WRh<sub>3</sub>(0001) surface (#194)
functional: the study of adsorption in HSE06+D4 (starting from r2SCAN's structures)
hydrogen adsorption energy E<sub>ads</sub> at the HSE06-D4 level: -1.02 eV

MgHf<sub>3</sub>N<sub>4</sub>(021) surface (#65)
functional: the study of adsorption in HSE06+D4 (starting from r2SCAN's structures)
hydrogen adsorption energy E<sub>ads</sub> at the HSE06-D4 level: -0.36 eV
chlorine adsorption energy E<sub>ads</sub> at the HSE06-D4 level: -2.47 eV
ΔE_H* − ΔE_Cl* at the HSE06-D4 level: 2.11 eV